Simulation summary

According to LDA, NbNiRuW (P-1) has an electronic DOS in a window of about ±0.4 eV centered on the Fermi energy of 0.768 states/eV per atom. At the r2SCAN+rVV10 level, Bi5Nb3O15 (Pnc2) shows an energy above the convex hull of 14 meV/atom, a cohesive energy (E_coh) of 5.42 eV atom⁻¹, a ρ_calc of 8.03 g/cm³ and a DFT+SOC formation energy of -2.029 eV atom⁻¹. According to r²SCAN, HfN4ScY2 (P2/m) has an interband part of Im ε(ω) at a photon energy of 0.5 eV of 0.38, an interband part of Im ε(ω) at a photon energy of 0.75 eV of 2.7, an interband part of Im ε(ω) at a photon energy of 1 eV of 0.61, an interband part of Im ε(ω) at a photon energy of 1.25 eV of 0.23, an interband part of Im ε(ω) at a photon energy of 1.5 eV of 0.15 and an interband part of Im ε(ω) at a photon energy of 2 eV of 0.10. According to PBEsol + spin-orbit coupling, 1T-palladium ditelluride has a ħω_max of 23 meV. According to r2SCAN+rVV10, Cu2MgSSiTe3 (1 1 -1) (Cm) (terminated by half a plane of Mg, with Te beneath, from the bulk band edges) has a surface ionisation energy of 4.87 eV. At the LDA level, GeSi4 (I-4m2) shows a lowest optical-branch frequency at the BZ center (negative for an imaginary mode) of 85.75 1/cm. At the r²SCAN level, LiSe4TiV (Cm) shows a plasma energy of 0.68 eV, a square root of the mean-square Fermi velocity of 2.32 ×10⁵ m/s, a λ × ρ_0 of 275 ×10⁻¹⁶ Ω m², a smallest principal plasma frequency of 0.16 eV, a max. plasma freq. of 0.87 eV and an electrical resistivity times electron mean free path (ρ·λ) for transport along the best axis of 177 ×10⁻¹⁶ Ω m². At the r²SCAN level, AsMgO6Pt (P-31c) shows a resistivity × MFP, worst axis of 51.8 ×10⁻¹⁶ Ω m² and a current spin polarization of -100 %. At the r2SCAN+rVV10 and r2SCAN level, Al2Cu2SeTe3 (C2) shows a peak electromechanical coupling k² of the shear thickness mode of 0.0 %, a maximum effective transverse piezoelectric stress constant of a clamped thin film of 0.03 C/m² and a maximum piezoelectric energy-harvesting figure of merit (FOM) of 0 GPa. At the HSE06 level, CuIrNi (I4mm) (under 7.5 GPa pressure) shows a mean atomic volume of 11.9 Å^3/atom. According to r²SCAN, Ba2Ir3O9 (I23) (remark: may be too low, without LO-TO splitting) has an ω_max of 666 1/cm. According to LDA, C3NbTaV (1 1 0) (I4mm) (8.7 Å thick layer) has a workfunction of 4.16 eV.